Calculated properties

* monoclinic Sn3ZnCuP5 in No. 5: r2SCAN+rVV10 formation energy -0.17 eV/atom
* tetragonal PdZrHf in No. 129: DFT (r2SCAN) formation energy -0.50 eV/atom
* tetragonal OsWTa2 in No. 123: DFT (r2SCAN) formation energy -0.32 eV/atom
* cubic InSc3 in No. 225: DFT-PBE formation energy -0.17 eV/atom